Calculated properties

Within r2SCAN meta-GGA, CrRhPt₁₄ in P4/mmm is found to have a volume per atom of 15 A^3/atom. Within r2SCAN meta-GGA, Pt₂Ni in C2/m is found to have a volume per atom of 14 A^3/atom.